{"compound": "MnFeCoAs", "space_group": "F-43m", "method": "PBE", "formation energy [eV/atom]": -0.08}
{"compound": "hexagonal ScMn6Ga4Sn2", "space_group": "P6/mmm, hexagonal", "method": "r2SCAN", "formation energy [eV/atom]": -0.23}
{"compound": "CaMgPb", "space_group": "P4/nmm", "method": "PBE", "formation energy [eV/atom]": -0.43}
{"compound": "orthorhombic Nb2RuSi", "space_group": "Cmmm, orthorhombic", "method": "r2SCAN", "formation energy [eV/atom]": -0.24}
{"compound": "rhombohedral InBi2Cl", "space_group": "R3m, rhombohedral", "method": "r2SCAN", "formation energy [eV/atom]": -0.42}
{"compound": "rhombohedral TiRuRhIn", "space_group": "R-3m, rhombohedral", "method": "r2SCAN", "formation energy [eV/atom]": -0.66}
{"compound": "orthorhombic Li3BiS3", "space_group": "Pmn2_1, orthorhombic", "method": "r2SCAN+rVV10", "formation energy [eV/atom]": -1.10}
{"compound": "defect chalcopyrite CdAl2S4", "method": "r2SCAN", "formation energy [eV/atom]": -1.17}
{"compound": "CsLaS2", "space_group": "R-3m", "method": "PBE", "formation energy [eV/atom]": -1.90}
{"compound": "orthorhombic K2NaOI", "space_group": "Cmcm, orthorhombic", "method": "r2SCAN+rVV10", "formation energy [eV/atom]": -1.38}
{"compound": "rhombohedral Ni6As", "space_group": "R-3, rhombohedral", "method": "PBE", "formation energy [eV/atom]": -0.07}
{"compound": "cubic Na2InBi", "space_group": "Fm-3m, cubic", "method": "r2SCAN", "formation energy [eV/atom]": -0.32}
{"compound": "L21 ScCu2In", "method": "r2SCAN", "formation energy [eV/atom]": -0.36}
{"compound": "SrAg6O8", "space_group": "Fm-3m", "method": "r2SCAN", "formation energy [eV/atom]": -0.54}
{"compound": "Cs2LiInCl6", "space_group": "P4/mmm", "method": "MACE-MPA-0 (machine-learned potential)", "remark": "doubtful: it relaxed to a cell whose proportions differ from the given one's by over 8%", "formation energy [eV/atom]": -1.70}
{"compound": "MgZn2P2", "space_group": "I-42d", "method": "r2SCAN+rVV10", "formation energy [eV/atom]": -0.41}
{"compound": "trigonal CoTeBr", "space_group": "P3m1, trigonal", "method": "r2SCAN+rVV10", "formation energy [eV/atom]": -0.29}
{"compound": "Na7LiO4", "space_group": "Pm", "method": "r2SCAN", "formation energy [eV/atom]": -1.36}
{"compound": "monoclinic Sm5Ru2", "space_group": "C2/c, monoclinic", "method": "PBE", "formation energy [eV/atom]": -0.25}
{"compound": "Ru2NbAl", "space_group": "Fm-3m", "method": "r2SCAN", "formation energy [eV/atom]": -0.75}
{"compound": "hexagonal TaCoB", "space_group": "P-62m, hexagonal", "method": "PBE", "formation energy [eV/atom]": -0.61}
{"compound": "Ba2CaTi3O9", "space_group": "Pmm2", "method": "r2SCAN", "formation energy [eV/atom]": -3.40}
{"compound": "Rb4Pt3Sb2", "space_group": "P-3m1", "method": "r2SCAN+rVV10", "formation energy [eV/atom]": -0.42}
{"compound": "tetragonal Ta2O5", "space_group": "I4/mmm, tetragonal", "lab value": "Ta2O5 (phase not stated): formation enthalpy = -3.02 eV/atom (298 K)", "method": "r2SCAN", "formation energy [eV/atom]": -2.94}